DFT results

| formula | symmetry | case | theory | result |
|---|---|---|---|---|
| GdAl$_{0.875}$Ga$_{0.125}$O$_3$ | Pnma, orthorhombic | randomly mixed alloy | r²SCAN | mean sizes of spin moments in atomic spheres (Gd) 6.86 μB |
| Ba$_2$YRu$_{0.5}$Ir$_{0.5}$O$_6$ | Fm$\bar{3}$m, cubic | randomly mixed alloy | r²SCAN | mean sizes of spin moments in atomic spheres (Ir) 0.80 μB; mean sizes of spin moments in atomic spheres (Ru) 1.55 μB; mean sizes of spin moments in atomic spheres (O) 0.10 μB |